Hf4IrZn3 (Pmmm) by PBEsol -> E_form -0.4 eV atom⁻¹
BaLaPt2Zn2 (P-3m1) by r²SCAN -> E_form -0.9 eV atom⁻¹
Zr₆GeTa₂O₁₈ (P2₁) by r²SCAN -> E_form -3.4 eV atom⁻¹
Ca₃Hf₃Sb₂P₄ (P-1) by PBEsol -> E_form -1.1 eV atom⁻¹
Li₃Fe₂O₅ (P-1) by r²SCAN+U -> E_form -1.9 eV atom⁻¹
ScRhCoSi₂ (F222) by r²SCAN -> E_form -0.9 eV atom⁻¹
ordered Hf₀.₂₅Zr₀.₇₅O₂ (I-42m) by LDA (remark: doubtful: it includes the strain energy of another functional's geometry) -> E_form -3.9 eV atom⁻¹
lanthanum zinc titanate (La₂ZnTiO₆) (R-3) by r²SCAN -> E_form -3.3 eV atom⁻¹
Sr₃Ca₁₂Mg (P4/mmm) by r²SCAN -> E_form 0.0 eV atom⁻¹
rhombohedral Sb2Te3 (R-3m) by rev-vdW-DF2 -> E_form -0.1 eV atom⁻¹; vs measured: formation enthalpy = -56.5 kJ/mol (rhombohedral, 298 K)
TaNb3AsBi3 (Pmm2) by LAK (remark: doubtful: it includes the strain energy of another functional's geometry) -> E_form 0.3 eV atom⁻¹
TbGa6 (P4/nbm) by r²SCAN -> E_form -0.4 eV atom⁻¹
La₂AgSi₃ (P-6m2) by PET-OMat-S (machine-learned potential) -> E_form -0.6 eV atom⁻¹
ordered Cd₀.₂Hg₀.₆Zn₀.₂Te (R3m) by r²SCAN+D3(BJ) (remark: doubtful: it includes the strain energy of another functional's geometry) -> E_form -0.3 eV atom⁻¹
Ba3In4Bi2 (C2/m) by r²SCAN+rVV10 -> E_form -0.7 eV atom⁻¹
Zr₃NiPt₂ZnGa₂ (Amm2) by r²SCAN -> E_form -0.9 eV atom⁻¹
BeCu2PbTe4 (I-4) by r²SCAN -> E_form -0.2 eV atom⁻¹
NiPd₅As₄ (C2/m) by r²SCAN -> E_form -0.3 eV atom⁻¹
Mg₄IrPtSi₂ (P-6m2) by r²SCAN -> E_form -0.7 eV atom⁻¹
Hg₂MnTe₃ (P3m1) by r²SCAN+rVV10 -> E_form -0.3 eV atom⁻¹
CrTiNbO₆ (P312) by r²SCANh -> E_form -2.9 eV atom⁻¹
vanadium dioxide (VO₂) (C2/m) by r²SCAN+U -> E_form -2.4 eV atom⁻¹; vs measured: V2O4 (P21/c): formation enthalpy = -342 kcal/mol (298 K)
LaMoO4 (I41/a) by BEEF-vdW (remark: doubtful: it includes the strain energy of another functional's geometry) -> E_form -2.7 eV atom⁻¹
MgCdSeTe (R3m) by PET-MAD-S 1.6 (machine-learned potential) -> E_form -1.0 eV atom⁻¹
K₂NaIn₃I₆ (C2/m) by r²SCAN+rVV10 -> E_form -1.0 eV atom⁻¹
Mg2Ni7P4 (Pmn21) by r²SCAN -> E_form -0.6 eV atom⁻¹
Cd₂HgSSe₂ (P-3m1) by r²SCAN -> E_form -0.5 eV atom⁻¹
bismuth antimonate (BiSbO₄) (I4₁/a) by LDA -> E_form -1.6 eV atom⁻¹
SrMgGa (Pnma) by PET-OMat-S (machine-learned potential) -> E_form -0.3 eV atom⁻¹
YNiSb0.743Bi0.257 (F-43m), random alloy by r²SCAN -> E_form -0.9 eV atom⁻¹
BaAu₂PbTe₄ (I222) by PBEsol (remark: doubtful: it relaxed to a cell whose proportions differ from the given one's by over 8%) -> E_form -0.4 eV atom⁻¹
ScZrRuCu (P4mm) by r²SCAN -> E_form -0.4 eV atom⁻¹